First-principles data

Q: What does DFT (LDA) give for B2 RuV (space group Pm-3m) ((111) plane strained biaxially by -2%)?
A: The calculated band gap is 0.00 eV.
Experiment gives unstrained RuV (CsCl type, Pm-3m) a band gap of 0 eV (a metal, no gap).

Task: estimate the r²SCAN+rVV10 shifted to the HSE06 gap result for PbTlSbBr6 (space group P-31c).
Answer: refractive index at 589 nm (across c) 2.40 and refractive index at 589 nm (along c) 2.39

Task: estimate the r²SCAN+rVV10 with HSE06 band edges result for a Se vacancy in orthorhombic tin monoselenide (space group Pnma) (remark: further charges may be stable).
Answer: transition level above valence band (+2/0) 0.57 eV and transition level below conduction band (+2/0) 0.47 eV

Q: What does r²SCAN with HSE06 band edges give for a P-on-As antisite in SnBeAsP (space group I212121) (growth conditions giving the lowest defect formation energy)?
A: The formation energy with Fermi level in mid gap is -0.03 eV.

Task: estimate the r²SCAN with HSE06 band edges result for a Se vacancy in cobalt phosphoselenide (space group Pbca).
Answer: emission width at 300 K (electron capture at charge +1) 0.27 eV

Q: What does DFT (r2SCAN) give for Pb8O14B4 (space group Aea2)?
A: The mean electron effective mass is 0.93 electron masses.

Task: estimate the r²SCAN, for the best-conducting or the mean polarisation result for AlMoB MAB phase (remark: above a zero of ε1 at 1.49 eV that is too damped to count).
Answer: energy of the lowest plasmon for the best-conducting or the mean polarisation 22.04 eV

Q: What does hybrid DFT (HSE06) give for Ti3Sn (space group Cmcm)?
A: The density of states within about 0.2 eV of the Fermi level is 0.613 states/eV per atom.

Q: What does PET-MAD (a learned potential that was trained on r²SCAN), at its own relaxed structure and not DFT's give for hexagonal lanthanum bromide?
A: The formation energy is -2.30 eV per atom.
Measurements on LaBr3 (P63/m) find a formation enthalpy of -907.09 kJ/mol (298 K).

Task: estimate the r²SCAN-L result for Na2TeBr4I2 (space group I4/m) (remark: doubtful: it includes the strain energy of another functional's geometry).
Answer: formation energy -0.97 eV per atom

Task: estimate the DFT (r2SCAN) result for LaPt2Al (space group Pnma).
Answer: mean interband ε2 from 800 to 2500 nm 34

Task: estimate the r²SCAN+rVV10 result for NdRbTeSe (space group R3m).
Answer: mean electron effective mass 0.52 electron masses